DFT results

Crystal  Symmetry  Functional  Result
CsEuTe3O8  P-1  r2SCAN meta-GGA  volume of the conventional unit cell 471.4 Å³; number of formula units Z 2
Sc3Hf2TaN6  C2/m  r2SCAN meta-GGA  cell volume (Z = 2) 269.8 Å³
SrMgGa  Pnma  PET-OMat-S (machine-learned potential)  volume of the conventional unit cell 335.2 Å³; number of formula units Z 4
Na2LaYTeS3  Pm  DFT (PBEsol)  volume of the conventional unit cell 205.2 Å³; number of formula units Z 1; volume per atom 25.66 Å³
Tb4Fe2O9  P21/c  r2SCAN meta-GGA  volume of the unit cell (Z = 4) 852.6 Å³; volume per atom 14.21 Å³
C7H6N4Se  P-1  r2SCAN+D3(BJ)  unit-cell volume 392.6 Å³; number of formula units Z 2; volume per atom 10.90 Å³
cubic calcium metasilicate perovskite  Pm-3m  AM05  unit cell volume (5 atoms) 46.10 Å³
Ni2TeSe3  Pm  r2SCAN+D3(BJ)  unit cell volume 113.8 Å³; number of formula units Z 1; volume per atom 18.97 Å³
InAl2N3  P3m1  DFT (PBEsol)  volume of the unit cell (6 atoms) 72.27 Å³; volume per atom 12.05 Å³
ScF3  Pm-3m  DFT (PBE)  unit cell volume 66.87 Å³; number of formula units Z 1; volume per atom 16.72 Å³
Pd3Se2  Cmcm  DFT (PBEsol)  volume of the conventional unit cell (20 atoms) 333.6 Å³; volume per atom 16.68 Å³
Mn2CuSi  P4/mmm  DFT (PBEsol)  cell volume (4 atoms) 46.22 Å³; volume per atom 11.55 Å³